Calculated properties

r²SCAN run on tetragonal AuGeAs2 [#122] finished: real part of the dielectric constant at a wavelength of 633 nm = -0.04, imaginary relative permittivity (2nk) at 633 nm = 11
HSE run on Sr2AlNbO6 [Fm-3m], +3% uniaxial strain along [111] finished: calculated Eg (direct) = 4.384 eV
N12 run on monoclinic VSn2I6 [#12] finished: average electron effective mass = 1.61 m_e
r²SCAN with spin–orbit coupling run on K2CuVS4 [Fddd] finished: spin splitting ΔEVB = 0.00 meV, VB spin-splitting coefficient α = 0.00 eV Å, CB spin splitting = 0.00 meV, spin-splitting coefficient αCB = 0.00 eV Å
r²SCAN and r²SCAN+rVV10 run on rhombohedral MgIn2Se2S2 [#166] finished: highest longitudinal-optic (LO) polar mode frequency = 398 1/cm
r²SCAN run on rhombohedral MgInGaO4 [#160] finished: maximum longitudinal piezoelectric modulus e = 0.88 C/m2, highest longitudinal piezoelectric charge constant d = 5.6 pC/N, max. shear d coefficient = 7.2 pC/N, magnitude of the hydrostatic piezoelectric strain constant = 1.1 pC/N, longitudinal piezoelectric g constant maximised over direction = 55.5 mV m/N, largest electromechanical coupling k_t² = 3.1 %
r²SCAN run on Ta2NiPd6 [Fmmm] finished: ρλ along the worst axis = 21.9 ×10⁻¹⁶ Ω m²
r²SCAN+rVV10 run on rhombohedral BaNpCl6 [#148] finished: magnetization M = 0.38 Bohr magnetons per atom